Calculated properties

SnS2O6 [Pa-3] was studied in PBE, where its conventional cell volume equals 532.3 Å³ and its number of formula units Z equals 4.
Al₇Ru [#65] was studied in LDA, where its unit-cell volume (Z = 2) equals 235.4 Å³.
Al₇Cu₂Y₂Ce [#166] was studied in r2SCAN, where its volume of the unit cell (hexagonal axes) equals 671.4 Å³ and its number of atoms in the cell equals 36.
Within r2SCAN, Al₆Au₂Pt [#139] is found to have a unit cell volume (18 atoms) of 319.5 Å³.
Within r2SCAN, Sc8Ru7Te2 [Pma2] is found to have a unit-cell volume of 646.3 Å³ and a number of atoms in the cell of 34.
Ga₂AlMn₆MgAs₃ [#187] was studied in PBE, where its unit cell volume (13 atoms) equals 188.0 Å³ and its volume per atom equals 14.46 Å³.
Within optB86b-vdW, PaSe2Cl [P21/m] is found to have a unit-cell volume (8 atoms) of 208.6 Å³ and a volume per atom of 26.08 Å³.
CuRhTi₄ [#123] was studied in r2SCAN, where its unit cell volume equals 91.72 Å³ and its number of formula units Z equals 1.